## Sn4SSe7, Bi substituting for Se (site 7 of 7) in a sheet, 1 in 21
HSE06 results
computed widest gap near the Fermi level: 0.482 eV
computed gap between filled and empty levels: 0.000 eV

## rhombohedral Ba2TlNbO6 (space group R-3)
r²SCAN results
computed smallest direct gap: 2.784 eV

## triclinic C20H22B2N2O14 (space group P-1)
r²SCAN+rVV10 results
bulk over shear modulus: 2.33
longitudinal sound speed: 4.61 km/s
transverse sound speed: 2.41 km/s
mean sound speed: 2.69 km/s
Debye temperature: 390 K
minimum lattice thermal conductivity: 1.2 W/(m K)

## rhombohedral PdGa12Al6 (space group R-3)
r²SCAN results
plasma frequency: 4.99 eV
rms Fermi velocity: 7.45 ×10⁵ m/s
resistivity times mean free path: 15.6 ×10⁻¹⁶ Ω m²
lowest plasma frequency: 4.75 eV
highest plasma frequency: 5.44 eV
resistivity times mean free path along best axis: 13.4 ×10⁻¹⁶ Ω m²

## monoclinic C6H4INO (space group P21)
GAM results
remark: doubtful
hole mass (harmonic mean over directions): 4.642 m_e

## orthorhombic Al2SnSe4 (space group Cccm)
r²SCAN+rVV10 results
field gradient Vzz (Al): -0.88 ×10²¹ V/m²
field gradient's asymmetry (Al): 0.44
quadrupole coupling size (Al): 3.11 MHz
highest NQR line (Al): 0.900 MHz
field gradient Vzz (Sn): 2.76 ×10²¹ V/m²
field gradient's asymmetry (Sn): 0.90

## trigonal YbAl2Si2 (space group P-3m1)
r²SCAN results
field gradient Vzz (Al): 0.05 ×10²¹ V/m²
field gradient's asymmetry (Al): 0.00
quadrupole coupling size (Al): 0.183 MHz
highest NQR line (Al): 0.055 MHz
field gradient Vzz (Si): -0.03 ×10²¹ V/m²

## rhombohedral Zn2InSbO6 (space group R3), for T = 300 K
r²SCAN results
cubic forces at classical thermal displacements percent of harmonic: 15
four phonon percent of heat carrying phonons scattering: 12
tunnelling percent of conductivity: 7

## cubic TiCu2Al (space group Fm-3m), uniaxial strain ε = -1.5% along [110]
r²SCAN results
density of states within about 0.2 eV of the Fermi level: 0.396 states/eV per atom
mean Fermi velocity: 5.304 10⁵ m/s
energy relative to the unstrained cell: 1.234 meV/atom
uniaxial stress, positive in tension: -2.332 GPa

## cubic NiRuCuGe (space group F-43m)
r²SCAN results
elastic constant (C11): 272 GPa
elastic constant (C12): 192 GPa
elastic constant (C44): 101 GPa

## L10 VPt, +1.5% biaxial strain parallel to (100)
HSE12s results
density of states within about 0.2 eV of the Fermi level: 0.455 states/eV per atom
mean Fermi velocity: 6.693 10⁵ m/s
energy relative to the unstrained cell: 12.45 meV/atom
mean in-plane stress, positive in tension: 9.470 GPa

## tetragonal Sc3HfZn4 (space group P4/mmm)
r²SCAN results
volume: 18.2 Å³/atom